DFT results

Compound  Symmetry  Method  Result
trigonal Ga2PtTe4  No. 164  HSE06+D3  unit cell volume (Z = 1) 181.4 Å³
rhombohedral cesium tantalate (CsTaO3)  No. 148  GGA-PBEsol  unit cell volume (hexagonal axes) 529.8 Å³; number of atoms in the cell 30
orthorhombic In3C2F  No. 62  r²SCAN  unit cell volume 534.0 Å³; number of atoms in the cell 24; volume per atom 22.25 Å³
cubic VSc3KP4  No. 215  GGA-PBEsol  unit cell volume (Z = 1) 238.6 Å³; volume per atom 26.51 Å³
rhombohedral In4AsSb3  No. 160  GGA-PBEsol  conventional cell volume (hexagonal axes) 791.9 Å³; number of formula units Z 3
orthorhombic Ta2ZrC3  No. 71  r²SCAN  cell volume V 140.4 Å³; number of formula units Z 2; volume per atom 11.70 Å³
tetragonal Sn2Ag2Ca  No. 139  r²SCAN  unit-cell volume (10 atoms) 245.0 Å³
cubic SnPdCu2  No. 216  r²SCAN+rVV10  unit cell volume 233.8 Å³; number of formula units Z 4
CrB-type nickel monoboride  -  PET-MAD-S 1.6 (machine-learned potential)  cell volume V (8 atoms) 63.06 Å³; volume per atom 7.882 Å³
trigonal ZrSeTe  No. 156  PBE+D3(BJ)  unit cell volume 79.38 Å³; number of atoms in the cell 3
rhombohedral C5N4  No. 161  MACE-MPA-0+D3(BJ) (machine-learned potential)  volume of the conventional unit cell (hexagonal axes, Z = 6) 1096 Å³
Zr2CN  R-3m  PET-OMAD-S (machine-learned potential)  conventional cell volume (hexagonal axes) 147.0 Å³; number of formula units Z 3